- Cs2VF6 (Cmcm): r2SCAN+U conventional cell volume 657.7 Å³, number of atoms in the cell 36
- LaMg3 (Fm-3m): r²SCAN cell volume V (Z = 4) 420.2 Å³
- Pb2ZrRuO6 (P4/mmm): PBE cell volume (10 atoms) 137.2 Å³
- Pb$_{5}$SnSe$_{6}$ (C2/m): WC cell volume V 685.3 Å³, number of atoms in the cell 24, volume per atom 28.56 Å³
- Hf$_{5}$InN$_{4}$ (Pm): r2SCAN+D3(BJ) unit cell volume 139.9 Å³, number of atoms in the cell 10, volume per atom 13.99 Å³
- Sc$_{6}$Sn$_{2}$C (P$\bar{3}$m1): PBEsol cell volume (Z = 1) 180.2 Å³
- tetragonal lead titanium oxide: MACE-MPA-0+D3(BJ) (machine-learned potential) unit-cell volume (Z = 1) 66.82 Å³
- Ca4Zn3In (I4/mmm): PBEsol unit cell volume 393.7 Å³, number of atoms in the cell 16
- CrZrSbO$_{6}$ (P4$_{2}$nm): r2SCAN+U volume of the conventional unit cell 207.5 Å³, number of atoms in the cell 18
- VCuCl2F (C2/m): PET-OMat-S (machine-learned potential) conventional cell volume (10 atoms) 190.2 Å³, volume per atom 19.02 Å³
- Sn$_{3}$GeSi$_{8}$ (Cm): r²SCAN unit cell volume (24 atoms) 607.5 Å³
- Al2O3 (R3m): PBEsol conventional cell volume (hexagonal axes, 15 atoms) 136.5 Å³, volume per atom 9.103 Å³